When monoclinic K3P2 [C2/c] is calculated with r²SCAN+rVV10, the energy above hull is 39 meV/atom, the cohesive energy is 2.44 eV/atom, the states at Fermi level is 0.68 per eV per atom, the unenhanced Sommerfeld coefficient is 7.95 mJ/(mol K²) and the density is 2.03 g/cm³.
We ran r²SCAN+U on tetragonal InMnMgO4 [P4_122] and found that its vibrational entropy (50 K) is 5.6 J/(mol K), its vibrational entropy (100 K) is 25.9 J/(mol K), its vibrational entropy (200 K) is 77.0 J/(mol K), its vibrational entropy (298 K) is 124.6 J/(mol K), its vibrational entropy (600 K) is 228.9 J/(mol K) and its vibrational entropy (1000 K) is 314.3 J/(mol K).
When rhombohedral Au2AgMg4 [R-3m] is calculated with DFT (r2SCAN), the energy above hull is 0.0 meV/atom, the cohesive energy is 2.83 eV/atom, the states at Fermi level is 0.28 per eV per atom, the unenhanced Sommerfeld coefficient is 4.62 mJ/(mol K²), the density is 7.39 g/cm³ and the formation energy with spin-orbit coupling is -0.482 eV/atom.
We ran DFT (r2SCAN) on Ca2RhHfO6 [P21/c] and found that its energy above hull is 38 meV/atom, its cohesive energy is 6.05 eV/atom, its states at Fermi level is 0.17 per eV per atom, its unenhanced Sommerfeld coefficient is 3.9 mJ/(mol K²), its density is 6.34 g/cm³ and its formation energy with spin-orbit coupling is -2.750 eV/atom.
We ran r²SCAN+U on Ba3Mo2O8 [C2] and found that its isochoric heat capacity (50 K) is 88 J/(mol K), its isochoric heat capacity (100 K) is 164 J/(mol K), its isochoric heat capacity (200 K) is 233 J/(mol K), its isochoric heat capacity (298 K) is 265 J/(mol K), its isochoric heat capacity (600 K) is 304 J/(mol K) and its isochoric heat capacity (1000 K) is 317 J/(mol K).
When tetragonal Zn2Cu5Si [I4/mmm] is calculated with DFT (r2SCAN), the energy above hull is 27 meV/atom, the cohesive energy is 3.46 eV/atom, the states at Fermi level is 0.25 per eV per atom, the unenhanced Sommerfeld coefficient is 4.72 mJ/(mol K²) and the density is 8.22 g/cm³.
We ran r²SCAN+rVV10 on monoclinic Pd2Ca3Sb4 [C2/m] and found that its energy above hull is 55 meV/atom, its cohesive energy is 3.84 eV/atom, its states at Fermi level is 0.42 per eV per atom, its unenhanced Sommerfeld coefficient is 8.82 mJ/(mol K²), its density is 6.09 g/cm³ and its formation energy with spin-orbit coupling is -0.872 eV/atom.
When RbLiGe [C2/m] is calculated with r²SCAN+rVV10, the energy above hull is 51 meV/atom, the cohesive energy is 2.42 eV/atom, the states at Fermi level is 0.11 per eV per atom, the unenhanced Sommerfeld coefficient is 0.78 mJ/(mol K²) and the density is 2.59 g/cm³.
We ran r²SCAN, quasi-harmonic to first order, at constant pressure, with the electrons' part, if any on tetragonal RhSc6N4 [I4/mmm] and found that its heat capacity at constant pressure at 300 K by r2SCAN is 227 J/(mol K).
When orthorhombic V [Fddd] is calculated with DFT (r2SCAN), the energy above hull is 96 meV/atom, the cohesive energy is 4.58 eV/atom, the states at Fermi level is 1.21 per eV per atom, the unenhanced Sommerfeld coefficient is 2.86 mJ/(mol K²) and the density is 6.30 g/cm³. When V (Im-3m) is measured, the cohesive energy is 5.33 eV per atom (sublimation energy). When V (bcc, Im-3m) is measured, the Sommerfeld coefficient is 9.2 mJ/(mol K²) (specific heat) and the density is 6110 kg/m³ (292 K).
When cubic AlNiMnTi [F-43m] is calculated with PBEsol+DMFT, the electronic heat capacity coefficient γ is 2.612 mJ/(mol K²).
When tetragonal AuCu3Sr2Sb4 [P-4m2] is calculated with DFT (r2SCAN), the energy above hull is 43 meV/atom, the cohesive energy is 3.40 eV/atom, the states at Fermi level is 0.32 per eV per atom, the unenhanced Sommerfeld coefficient is 7.5 mJ/(mol K²), the density is 7.51 g/cm³ and the formation energy with spin-orbit coupling is -0.515 eV/atom.